DFT results

[hybrid DFT (HSE06)] CdGaSbS in R3m, -1.6% biaxial strain in the (11-20) plane: perpendicular strain ε⊥ along the (11-20) normal = 1.108 %